Simulation summary

We ran r2SCAN+rVV10 on Ho6FeBi2 (space group P-62m) and found that its NN Ho–Fe separation is 2.83 Å and its NN Ho–Bi separation is 3.23 Å.